Simulation summary

Compound	Symmetry	Method	Result
Mg9In2Sn	P4/mmm	r²SCAN	resistivity times mean free path along worst axis 12.2 ×10⁻¹⁶ Ω m²
LaAgSbO	P4/nmm	r²SCAN	wavelength (dip in reflectance) 620 nm; reflectance (dip in reflectance) 9 %
C15H12CdN4O4	P-1	r2SCAN+rVV10	theoretical band gap 3.4 eV
Sc2NbMo2C4H	R-3m	PBEsol	volume 11 Å³ per atom